Formula	Space group	Method	States at Fermi level with spin-orbit coupling [per eV per atom]
intermetallic Y$_3$Ni$_4$Sn$_4$	Immm	r2SCAN	0.66